Simulation summary

## tetragonal Ni4Pd3Cu(104) slab (space group P4mm)
r2SCAN results
surface formation energy: 1.78 J/m^2

## cubic NiAlGe(110) slab (space group F-43m), 3.9 Å thin film
PBEsol results
surface formation energy: 1.49 J/m^2

## triclinic FeC3O3S(101) slab (space group P-1), non-spin-polarized
r2SCAN results
surface formation energy: 0.02 J/m^2

## rhombohedral PtPd2Ni4(11-20) slab (space group R3m), 6.6 Å thin film
r2SCAN+rVV10 results
remark: doubtful: it includes the strain energy of another functional's geometry
surface formation energy: 2.35 J/m^2

## orthorhombic Sc3InO2(012) slab (space group Pmmn)
r2SCAN results
surface formation energy: 1.21 J/m^2

## tetragonal LiCuP2N4(112) slab (space group I-4)
r2SCAN results
remark: may be polar
surface formation energy: 2.13 J/m^2

## tetragonal dimanganese boride(310) slab (space group I4/mcm)
r2SCAN results
surface formation energy: 2.57 J/m^2

## Ta4GaGeC2 (space group P-6m2), (11-20) surface, 4.7 Å film
r2SCAN+SOC results
remark: doubtful: it includes the strain energy of another functional's geometry
surface formation energy: 2.45 J/m^2

## hexagonal Ba3MoN3(11-20) slab (space group P63/m)
r2SCAN results
surface formation energy: 0.64 J/m^2

## cubic W13Re12Ga4(100) slab (space group I-43m)
r2SCAN results
surface formation energy: 2.47 J/m^2

## cubic Ti2MnRh(110) slab (space group Fm-3m), non-spin-polarized
r2SCAN results
surface formation energy: 2.70 J/m^2

## tetragonal ordered Ga2Ge0.875Si0.125S(114) slab (space group I-4)
r2SCAN results
surface formation energy: 0.74 J/m^2

## rhombohedral ordered Sn0.2Ge0.8Se0.8Te0.2(11-20) slab (space group R3m), 4.0 Å thin film
r2SCAN results
surface formation energy: 0.20 J/m^2

## orthorhombic Cs3SrPtBi(021) slab (space group Pmn21)
r2SCAN results
remark: perhaps lowered by a distortion
surface formation energy: 0.27 J/m^2

## orthorhombic CaRh5As3(011) slab (space group Cmcm)
r2SCAN results
surface formation energy: 1.28 J/m^2

## monoclinic NaErCl4(100) slab (space group P2/c), terminated by a half layer of Na, with Cl beneath
r2SCAN+rVV10 results
surface formation energy: 0.29 J/m^2

## ZnMn2Se4 (space group Fd-3m), (210) surface
r2SCAN results
surface formation energy: 0.50 J/m^2

## ScCuSSe (space group C2/m), (100) surface, 18.6 Å film
PBEsol results
surface formation energy: 0.40 J/m^2

## TaNb6Al (space group Pmm2), (112) surface
r2SCAN results
surface formation energy: 2.41 J/m^2

## Zr3NbN4 (space group R-3m), (11-20) surface, 4.8 Å film
PET-OMat-S (machine-learned potential) results
surface formation energy: 2.32 J/m^2

## triclinic C22H24CuN4O4(111) slab (space group P-1), terminated by a half layer of H, with a half layer of H and H beneath
r2SCAN+rVV10 results
surface formation energy: 0.33 J/m^2

## B19 TiPt (space group Pmma), (110) surface, 7.1 Å film
r2SCAN results
surface formation energy: 1.88 J/m^2

## tetragonal Nb4Mo(110) slab (space group I4/m), 15.4 Å thin film
SevenNet-l3i5 (machine-learned potential) results
surface formation energy: 2.28 J/m^2

## Pt6Pd5Ga (space group Immm), (001) surface, 5.8 Å film
PBEsol results
surface formation energy: 2.06 J/m^2

## trigonal SnV2O6(10-12) slab (space group P-31m)
r2SCAN results
surface formation energy: 0.66 J/m^2

## monoclinic Sc2Ti3Si4(001) slab (space group P21/c)
r2SCAN results
surface formation energy: 2.02 J/m^2

## tetragonal PdSiTe2(101) slab (space group I-42d)
r2SCAN+rVV10 results
remark: perhaps lowered by a distortion
surface formation energy: 0.27 J/m^2

## NiCo2Ta3Te6 (space group P31m), (0001) surface
r2SCAN+rVV10 results
surface formation energy: 0.20 J/m^2

## tetragonal PbBi7O8Cl8(001) slab (space group P4mm)
r2SCAN+rVV10 results
surface formation energy: 0.20 J/m^2

## hexagonal ThAl3(10-11) slab (space group P63/mmc)
r2SCAN results
surface formation energy: 1.32 J/m^2

## trigonal ordered Ba0.5Sr0.5CuSi(11-20) slab (space group P-3m1), 6.1 Å thin film
PET-OMAD-S (machine-learned potential) results
surface formation energy: 0.88 J/m^2

## PbLaO (space group P4/nmm), (100) surface
r2SCAN results
surface formation energy: 0.73 J/m^2